First-principles data

r²SCAN predicts that RaPtPoO6 (space group P312) has a quadrupole coupling size (O) of 8.21 MHz and a highest NQR line (O) of 2.32 MHz.

r²SCAN gives Y3InO (space group C2/c) a quadrupole coupling size (O) of 2.26 MHz and a highest NQR line (O) of 0.671 MHz.

r2SCAN+U predicts that InMnTeO6 (space group Pc) has a quadrupole coupling size (In) of 117 MHz, a highest NQR line (In) of 19.0 MHz, a field gradient Vzz (Te) of -5.86 ×10²¹ V/m² and a field gradient's asymmetry (Te) of 0.39.

r²SCAN gives Zn4Pd2Ca (space group P42/mnm) a quadrupole coupling size (Pd) of 186 MHz, a highest NQR line (Pd) of 55.3 MHz, a field gradient Vzz (Zn) of 4.57 ×10²¹ V/m², a field gradient's asymmetry (Zn) of 0.18, a quadrupole coupling size (Zn) of 13.5 MHz and a highest NQR line (Zn) of 4.02 MHz.

r2SCAN+rVV10 predicts that NiK2Se2 (space group Immm) has a quadrupole coupling size (Ni) of 52.9 MHz, a highest NQR line (Ni) of 26.5 MHz, a field gradient Vzz (Se) of -15.1 ×10²¹ V/m² and a field gradient's asymmetry (Se) of 0.19.

r2SCAN+U gives NbCoSrO5 (space group C2/c) a quadrupole coupling size (Co) of 149 MHz, a highest NQR line (Co) of 31.4 MHz, a field gradient Vzz (Nb) of -4.13 ×10²¹ V/m², a field gradient's asymmetry (Nb) of 0.47, a quadrupole coupling size (Nb) of 31.9 MHz and a highest NQR line (Nb) of 5.23 MHz.

r²SCAN predicts that AlGa4Zn (space group C2/c) has a quadrupole coupling size (Al) of 3.63 MHz and a highest NQR line (Al) of 1.04 MHz.

r2SCAN+rVV10 predicts that BiCaTlCl6 (space group P-31c) has a quadrupole coupling size (Cl) of 16.3 MHz and a highest NQR line (Cl) of 8.56 MHz.

r²SCAN predicts that Al5Ni2Hf (space group I4/mmm) has a quadrupole coupling size (Ni) of 3.48 MHz and a highest NQR line (Ni) of 1.74 MHz.

r2SCAN+U predicts that Tutton's salt Tl2Fe(SO4)2·6H2O has a quadrupole coupling size (S) of 1.30 MHz and a highest NQR line (S) of 0.685 MHz.

r²SCAN predicts that LaCe2Pd4Ge2Si2 (space group Immm) has a quadrupole coupling size (Ge) of 35.0 MHz, a highest NQR line (Ge) of 5.82 MHz, a field gradient Vzz (Si) of 0.92 ×10²¹ V/m² and a field gradient's asymmetry (Si) of 0.64.

r²SCAN gives MgRuAl11 (space group C2/m) a quadrupole coupling size (Ru) of 10.7 MHz and a highest NQR line (Ru) of 3.13 MHz.

r²SCAN gives MnZnN (space group R3m) a quadrupole coupling size (Mn) of 24.7 MHz, a highest NQR line (Mn) of 7.25 MHz, a field gradient Vzz (N) of -0.70 ×10²¹ V/m², a field gradient's asymmetry (N) of 0.28, a quadrupole coupling size (N) of 0.348 MHz and a highest NQR line (N) of 0.285 MHz.

r2SCAN+U predicts that CrZnBiO5 (space group P21/c) has a quadrupole coupling size (Zn) of 12.6 MHz, a highest NQR line (Zn) of 3.40 MHz, a field gradient Vzz (Cr) of -8.67 ×10²¹ V/m², a field gradient's asymmetry (Cr) of 0.19, a quadrupole coupling size (Cr) of 31.5 MHz and a highest NQR line (Cr) of 15.8 MHz.

r²SCAN predicts that AlGaAgZr (space group Pmmm) has a quadrupole coupling size (Al) of 10.1 MHz and a highest NQR line (Al) of 2.96 MHz.

r2SCAN+rVV10 gives Ga2PdI4Br2Cl2 (space group C2/m) a quadrupole coupling size (I) of 998 MHz, a highest NQR line (I) of 295 MHz, a field gradient Vzz (Br) of 41.6 ×10²¹ V/m², a field gradient's asymmetry (Br) of 0.01, a quadrupole coupling size (Br) of 310 MHz and a highest NQR line (Br) of 155 MHz.